formula & symmetry & method & result \\
\hline
tetragonal MnPt2 & I41/amd, No. 141 & r2SCAN meta-GGA & cell volume (Z = 8) 358.1 Å³ \\
Nb6ZnIn & Cmmm & r2SCAN meta-GGA & cell volume (16 atoms) 285.6 Å³ \\